{"formula": "CdIn2GeN4", "sg": "Pmn21", "case": "carriers: electrons", "xc": "HSE06", "HSE06 conduction-band effective mass in the light-mass direction [m₀]": 0.13, "maximum eigenvalue of the electron effective mass tensor at the HSE06 level [m₀]": 0.13, "assured DOS mass md* for electrons from HSE06 [m₀]": 0.13, "electron complexity factor (HSE06)": 0.9, "assured HSE06 conduction-band complexity factor": 0.9, "minimum vertical separation between the two lowest conduction bands near the CBM (HSE06, up to 5 eV) [eV]": 3.10}